Computed values

C10H6Br2AgI4N2 (P-1), constrained to the C10H6Br2CuI4N2 lattice | PBEsol+D3(BJ) (remark: doubtful: a missing or small moment may come from starting with too little spin, or none) | density of states within about 0.4 eV of the Fermi energy: 0.113 states/eV per atom
TiAg (P4/mmm) | LDA (VWN) | density of states within about 0.4 eV of the Fermi energy: 1.243 states/eV per atom
Ta2Nb2RuCo7 (C2/m) | HSE06 | density of states within about 0.4 eV of the Fermi energy: 0.834 states/eV per atom
YSi3 (I4/mmm), Sc_Y defect (17-fold site), substituted fraction x = 1/8 | HSE06 | density of states within about 0.4 eV of the Fermi energy: 0.307 states/eV per atom
CoNiSi2 (P2_1/m), SL with (m, n) = (4, 4) | r²SCAN | density of states within about 0.4 eV of the Fermi energy: 0.268 states/eV per atom | spin polarization ratio near the Fermi energy: -25.66 % | largest on-site spin moment: 0.590 μ_B
TaWNi12Ga2 (I4/mmm) | SG4 | density of states within about 0.4 eV of the Fermi energy: 0.560 states/eV per atom
Ta4MoS10 (R3m), constrained to the Ta4MoSe10 lattice | rVV10 | density of states within about 0.4 eV of the Fermi energy: 0.569 states/eV per atom
MgZr2Pt4Zn (R3m), R3m configuration, 50% heteroatomic pairs | HSEsol | density of states within about 0.4 eV of the Fermi energy: 0.425 states/eV per atom
CaZrP2 (R-3m), Ti_Zr defect, substituted fraction x = 1/7 | PBEsol | density of states within about 0.4 eV of the Fermi energy: 0.200 states/eV per atom
CsCl-type TiRu, Sc_Ru defect, dopant: Sc, 6.25% | HSE06 | density of states within about 0.4 eV of the Fermi energy: 0.302 states/eV per atom
Zr6Sc2Si (Immm) | MS-B86bl | density of states within about 0.4 eV of the Fermi energy: 1.144 states/eV per atom
TaNb3Pt (Cmmm) | LDA | density of states within about 0.4 eV of the Fermi energy: 1.045 states/eV per atom
MgTi2Ir2Co2Al (P-4m2) | PBEsol | density of states within about 0.4 eV of the Fermi energy: 0.441 states/eV per atom | spin polarization ratio near the Fermi energy: 41.25 % | largest on-site spin moment: 0.585 μ_B
Sn2As3O10 (Cm), on the lattice of Sn2P3O10 | LDA | density of states within about 0.4 eV of the Fermi energy: 0.186 states/eV per atom
Cu10SnGe (C2/m) | r²SCAN | density of states within about 0.4 eV of the Fermi energy: 0.276 states/eV per atom | largest normal-mode wavenumber at the simulation cell's Brillouin-zone center: 239.7 cm^-1 | mixing enthalpy with respect to Cmmm Cu5Ge and Cmmm Cu5Sn: 7.164 meV per atom